Calculated properties

crystal  symmetry  functional  remark  formation energy referenced to the Pm phases of Zn₃AsClI₂ and Mg₃AsClI₂ [meV atom⁻¹]
Mg2ZnAsClI2  Pm  DFT-LDA  doubtful: the cell and its end members may not have kept one structure  -24.49